DFT results

## ZnSc2O4 spinel, V_O
r2SCAN with HSE06 band edges results
remark: further charges may be stable
zero phonon line (hole capture at charge +1): 3.09 eV
mean phonon energy (hole capture at charge +1): 47 meV

## Ca2Zr3O8 (C2/m, no. 12), V_Zr, site 2a at 0 0 0
r2SCAN with HSE06 band edges results
zero phonon line (electron capture at charge -3): 3.01 eV
relaxation energy (electron capture at charge -3): 1.35 eV
mean phonon energy (electron capture at charge -3): 51 meV
lower bound on the Huang Rhys factor (electron capture at charge -3): 26.3
classical barrier to nonradiative capture (electron capture at charge -3): 0.51 eV
emission peak if radiative (electron capture at charge -3): 1.66 eV

## AlN (Fm-3m), Si on N's site
r2SCAN with HSE06 band edges results
remark: further charges may be stable
zero phonon line (electron capture at charge 0): 3.60 eV
relaxation energy (electron capture at charge 0): 0.80 eV
mean phonon energy (electron capture at charge 0): 85 meV
lower bound on the Huang Rhys factor (electron capture at charge 0): 9.4
classical barrier to nonradiative capture (electron capture at charge 0): 2.45 eV
emission peak if radiative (electron capture at charge 0): 2.80 eV

## zinc-blende GaN (F-43m), interstitial N
r2SCAN with HSE06 band edges results
zero phonon line (hole capture at charge 0): 2.36 eV
relaxation energy (hole capture at charge 0): 1.31 eV
emission peak if radiative (hole capture at charge 0): 1.04 eV
emission width at 300 K (hole capture at charge 0): 0.77 eV

## ordered BeGeAs1.5P0.5 (C2, no. 5), Ni_Ge
r2SCAN with HSE06 band edges results
zero phonon line (hole capture at charge -2): 1.06 eV
relaxation energy (hole capture at charge -2): 0.12 eV
mean phonon energy (hole capture at charge -2): 30 meV
lower bound on the Huang Rhys factor (hole capture at charge -2): 3.9
classical barrier to nonradiative capture (hole capture at charge -2): 1.87 eV
emission peak if radiative (hole capture at charge -2): 0.94 eV

## monoclinic AlNbO4 (C2/m), interstitial O
r2SCAN with HSE06 band edges results
remark: further charges may be stable
zero phonon line (hole capture at charge -2): 2.88 eV
relaxation energy (hole capture at charge -2): 1.29 eV
mean phonon energy (hole capture at charge -2): 49 meV
lower bound on the Huang Rhys factor (hole capture at charge -2): 26.2
classical barrier to nonradiative capture (hole capture at charge -2): 0.49 eV
emission peak if radiative (hole capture at charge -2): 1.59 eV

## AgGaTeSe (Cc, no. 9), Ga_Ag
r2SCAN+rVV10 with HSE06 band edges results
remark: further charges may be stable
zero phonon line (hole capture at charge 0): 0.68 eV
relaxation energy (hole capture at charge 0): 0.57 eV

## ZnInGaO4 (R3m, no. 160), Cr_Ga
r2SCAN with HSE06 band edges results
zero phonon line (hole capture at charge 0): 1.96 eV
relaxation energy (hole capture at charge 0): 0.96 eV
mean phonon energy (hole capture at charge 0): 67 meV
lower bound on the Huang Rhys factor (hole capture at charge 0): 14.4
classical barrier to nonradiative capture (hole capture at charge 0): 0.26 eV
emission peak if radiative (hole capture at charge 0): 1.00 eV

## Ba2WO5 (Pnma, no. 62), V_O, site 4a at 0 0 0
r2SCAN with HSE06 band edges results
remark: further charges may be stable
zero phonon line (hole capture at charge +1): 3.45 eV
relaxation energy (hole capture at charge +1): 1.19 eV
mean phonon energy (hole capture at charge +1): 63 meV
lower bound on the Huang Rhys factor (hole capture at charge +1): 19.0
classical barrier to nonradiative capture (hole capture at charge +1): 1.07 eV
emission peak if radiative (hole capture at charge +1): 2.26 eV

## Ca2SnO4 (Pbam, no. 55), V_O, site 4g at 0.23 0.05 0
HSE06 results
remark: further charges may be stable
zero phonon line (hole capture at charge +1): 2.98 eV
relaxation energy (hole capture at charge +1): 1.14 eV
mean phonon energy (hole capture at charge +1): 49 meV
lower bound on the Huang Rhys factor (hole capture at charge +1): 23.4
classical barrier to nonradiative capture (hole capture at charge +1): 0.75 eV
emission peak if radiative (hole capture at charge +1): 1.85 eV

## diamond-cubic Ge (Fd-3m), interstitial H
r2SCAN with HSE06 band edges results
zero phonon line (electron capture at charge 0): 0.55 eV
relaxation energy (electron capture at charge 0): 1.00 eV

## yttrium aluminum garnet (Y3Al5O12), Ru_Y
DD-RSH-CAM results
zero phonon line (hole capture at charge -1): 4.59 eV
relaxation energy (hole capture at charge -1): 1.51 eV
mean phonon energy (hole capture at charge -1): 57 meV
lower bound on the Huang Rhys factor (hole capture at charge -1): 26.5

## kesterite Cu2ZnSnSe4 (I-4, no. 82), Sb_Sn
HSE06 results
zero phonon line (hole capture at charge 0): 0.57 eV
relaxation energy (hole capture at charge 0): 0.22 eV
mean phonon energy (hole capture at charge 0): 20 meV
lower bound on the Huang Rhys factor (hole capture at charge 0): 11.1
classical barrier to nonradiative capture (hole capture at charge 0): 0.13 eV
emission peak if radiative (hole capture at charge 0): 0.35 eV

## diopside (CaMgSi2O6) (C2/c), Si on Mg's site
r2SCAN with HSE06 band edges results
remark: further charges may be stable
zero phonon line (hole capture at charge 0): 5.06 eV
relaxation energy (hole capture at charge 0): 1.74 eV
mean phonon energy (hole capture at charge 0): 72 meV
lower bound on the Huang Rhys factor (hole capture at charge 0): 24.0
classical barrier to nonradiative capture (hole capture at charge 0): 1.59 eV
emission peak if radiative (hole capture at charge 0): 3.32 eV

## BaAuSF (Cmme), S vacancy
r2SCAN with HSE06 band edges results
zero phonon line (hole capture at charge -2): 1.67 eV
relaxation energy (hole capture at charge -2): 0.33 eV
mean phonon energy (hole capture at charge -2): 18 meV
lower bound on the Huang Rhys factor (hole capture at charge -2): 18.2
classical barrier to nonradiative capture (hole capture at charge -2): 1.38 eV
emission peak if radiative (hole capture at charge -2): 1.34 eV

## La5O2NS4 (C2/m, no. 12), C_N
r2SCAN with HSE06 band edges results
remark: further charges may be stable
zero phonon line (hole capture at charge -1): 1.46 eV
relaxation energy (hole capture at charge -1): 0.53 eV
mean phonon energy (hole capture at charge -1): 35 meV
lower bound on the Huang Rhys factor (hole capture at charge -1): 15.2
classical barrier to nonradiative capture (hole capture at charge -1): 0.41 eV
emission peak if radiative (hole capture at charge -1): 0.93 eV